Calculated properties

Crystal; Space group; Case; Theory; Remark; Result
hexagonal Ti2At3Cl3; P-62m; -; r2SCAN+rVV10; -; energy separation to the next valence band of the same spin 0.00 eV
Mo2IrPt; Pmmm; -; r2SCAN; -; "reflectance at a wavelength of 450 nm 62 %; reflectance at a wavelength of 550 nm 64 %; reflectance at a wavelength of 633 nm 64 %; reflectance at a wavelength of 650 nm 65 %"
GeSn4C; Cm; -; PBEsol; -; frequency of the lowest Γ-point optical mode (negative values denote imaginary frequencies) 30.19 cm⁻¹
rhombohedral Hg4MgS4Se; R3m; +1.6% biaxial strain in the (0001) plane; PBEsol+D3(BJ); -; "strain energy 3.292 meV per atom; mean in-plane stress (negative in compression) 1.341 GPa"
tetragonal Ga5Co4K; P4/nmm; -; r2SCAN+rVV10; -; "volumetric mass density 6.05 g/cm³; energy above the convex hull of competing phases 98 meV per atom; cohesion energy 3.71 eV atom⁻¹; DOS at the Fermi level 0.41 per eV per atom"
triclinic C16H18Cl2N4; P-1; -; HSE06; -; "calculated min. direct gap 4.36 eV; calculated band gap including spin-orbit coupling 4.20 eV"
Cu3Au(111) coating on Co-terminated CoSi(111); -; -; r2SCAN+rVV10; -; "ideal work of separation 2.69 J m-2; work of adhesion (capped at twice the metal surface energy) 2.69 J m-2; contact angle 49 degrees; interface distance d_int 1.53 Å"
Mg2Nb2O7; P-1; -; r2SCAN; -; "Fröhlich coupling constant α for electrons 6.58; Frohlich coupling strength for holes 5.33; hole-polaron binding energy Eb 445 meV; average ħω_LO 77 meV"
Si1−xGex (x = 0.40625)/Si1−xGex (x = 0.625) heterojunction on a (001) Si substrate; -; -; HSE06+SOC; -; "ΔEc (Si0.375Ge0.625 relative to Si0.59375Ge0.40625) 0.090 eV; ΔEv (Si0.59375Ge0.40625 relative to Si0.375Ge0.625) -0.229 eV; calculated Eg(Si0.59375Ge0.40625) 0.831 eV; calculated Eg(Si0.375Ge0.625) 0.693 eV"
calcium metaborate(II); -; (100) facet, outermost layer CaO (out of CaO3), subsurface B, 2 O (out of CaO3), B2O2 and CaO3, from the bulk band edges; HSE06; The electron affinity lies outside the usual range, so it may be wrong; surface ionization potential (IP) 4.27 eV
zinc-blende InP; F-43m; Mg on In's site next to interstitial H; HSE06; -; total magnetisation (charge state 0) 0 μ_B
LuNbO4; F-43m; -; r2SCAN; -; cell volume per atom 30.8 Å³/atom
cubic GaZr3C; Pm-3m; -; PET-OMat-S (machine-learned potential); -; "polycrystalline P-wave velocity 5.892 km s⁻¹; shear sound speed (polycrystalline) 3.183 km s⁻¹; Debye temperature from elastic constants 401.1 K"
monoclinic Ga2Ca3N4; C2/c; carbon-for-nitrogen substitution (C(N)), site 8f at 0.12 0.33 0.02; r2SCAN with HSE06 band edges; -; "E(−/0) - E_VBM 1.14 eV; E_CBM - E(−/0) 2.04 eV"
orthorhombic Au3Ba2P; Pmm2; -; r2SCAN; -; "principal component of the electric field gradient at the phosphorus site -7.97 ×10²¹ V/m²; P quadrupolar asymmetry parameter ηQ 0.09"
trigonal LuBaO6Br; P312; at 6 GPa; LDA; -; calculated direct band gap 1.031 eV